Simulation summary

formula, space group, theory, result
Rb2AgNbTe4, Fddd, r2SCAN+rVV10, field gradient Vzz (Rb) 0.96 ×10²¹ V/m²; field gradient's asymmetry (Rb) 0.47; quadrupole coupling size (Rb) 3.08 MHz; highest NQR line (Rb) 1.60 MHz; field gradient Vzz (Ag) -4.01 ×10²¹ V/m²; field gradient's asymmetry (Ag) 0.20
K3TmSc2S6, C2/m, DFT-r2SCAN, field gradient Vzz (Sc) 0.50 ×10²¹ V/m²; field gradient's asymmetry (Sc) 0.02; quadrupole coupling size (Sc) 2.68 MHz; highest NQR line (Sc) 0.574 MHz